DFT results

NbOSe [Cmmm, no. 65] / SevenNet-0 (machine-learned potential) / unit cell volume 202.2 Å³ / number of atoms in the cell 12
FrFe2Br8 [C2/m, no. 12] / r²SCAN+U+rVV10 / unit cell volume (22 atoms) 789.1 Å³
Co4RhO5(OH)5 [P21, no. 4] / r²SCAN+U+rVV10 / cell volume V (80 atoms) 650.4 Å³ / volume per atom 8.130 Å³
NaNbTeS [P-3m1, no. 164] / r2SCAN meta-GGA / unit-cell volume 171.3 Å³ / number of formula units Z 2
Zn6S3SeTe2 [P3m1, no. 156] / GGA-PBEsol / unit-cell volume (Z = 1) 270.6 Å³
Y9ScIn2N12 [C2/m] / GGA-PBE / unit cell volume 681.2 Å³ / number of atoms in the cell 48
Sr2MoO5 [C2, no. 5] / GGA-PBEsol / unit cell volume 272.2 Å³ / number of atoms in the cell 16
CaMg5Bi4 [P-3m1, no. 164] / r²SCAN+rVV10 / unit-cell volume 286.4 Å³ / number of formula units Z 1
PbP [P-3m1, no. 164] / GGA-PBE / unit cell volume 121.1 Å³ / number of formula units Z 2
Cs2RbCaCl5 [Pmc21, no. 26] / r²SCAN+rVV10 / unit cell volume (Z = 4) 1309 Å³ / volume per atom 36.35 Å³
pyrochlore La2Ti2O7 [Fd-3m] / PET-MAD-S 1.6+D3(BJ) (machine-learned potential) / cell volume 1122 Å³ / number of atoms in the cell 88
HfZr3NbN5 [I4mm, no. 107] / r²SCAN+D3(BJ) / cell volume (20 atoms) 231.8 Å³
diaoyudaoite (sodium beta-alumina) / PBE0 / cell volume V 610.7 Å³ / number of atoms in the cell 58
GeAlAsSe [P4/mmm, no. 123] / GGA-PBEsol / volume of the conventional unit cell (4 atoms) 78.11 Å³ / volume per atom 19.53 Å³
NaHgSe [C2/m, no. 12] / HSE06 hybrid DFT / unit cell volume 369.6 Å³ / number of atoms in the cell 12 / volume per atom 30.80 Å³
CdGePAs [I212121, no. 24] / r2SCAN meta-GGA / unit cell volume 381.4 Å³ / number of formula units Z 4
PZT 50/50 [P4mm, no. 99] / SevenNet-0 (machine-learned potential) / cell volume V 143.7 Å³ / number of atoms in the cell 10 / volume per atom 14.37 Å³
Mn3Al5 [P4/mmm, no. 123] / PET-OMat-S (machine-learned potential) / cell volume V 105.6 Å³ / number of atoms in the cell 8
SrCo3Rh2P2 [Cm, no. 8] / r2SCAN meta-GGA / cell volume 228.8 Å³ / number of formula units Z 2
BiInS3 [Cmc21] / PET-OMAD-S+D3(BJ) (machine-learned potential) / unit-cell volume (Z = 4) 501.1 Å³
Pa15SnN16 [Im-3m, no. 229] / r2SCAN meta-GGA / unit-cell volume (Z = 2) 975.4 Å³
Sc3MoRu4 [P4/mmm, no. 123] / r2SCAN meta-GGA / unit-cell volume 126.9 Å³ / number of atoms in the cell 8
beta-Zr2N2S / PET-MAD-S 1.6 (machine-learned potential) / unit cell volume 146.0 Å³ / number of atoms in the cell 10 / volume per atom 14.60 Å³
Na4CuAu [I422] / r2SCAN meta-GGA / cell volume V (12 atoms) 289.6 Å³
Tl2H2TeSe [P-1] / rVV10 (remark: doubtful: it relaxed to a cell whose proportions differ from the given one's by over 8%) / unit cell volume 339.9 Å³ / number of formula units Z 2
Mg2TaMoO6 [R3, no. 146] / r²SCAN+U / unit-cell volume (hexagonal axes, Z = 3) 333.0 Å³
Li4FeSbO6 [C2, no. 5] / r²SCAN+U / unit cell volume 223.4 Å³ / number of atoms in the cell 24
K2B11C [I4mm, no. 107] / r2SCAN meta-GGA / unit cell volume 288.4 Å³ / number of formula units Z 2 / volume per atom 10.30 Å³
GaSi2P [R3m, no. 160] / r2SCAN meta-GGA / unit-cell volume (hexagonal axes, Z = 3) 242.5 Å³
W9Al2Si [P-3c1, no. 165] / r2SCAN meta-GGA / volume of the unit cell 364.1 Å³ / number of atoms in the cell 24 / volume per atom 15.17 Å³
NbMo3WAl [Cm, no. 8] / GGA-PBEsol / unit cell volume 187.9 Å³ / number of formula units Z 2
sodium sulphite [P-3, no. 147] / revPBE+D3 / volume of the unit cell 157.3 Å³ / number of atoms in the cell 12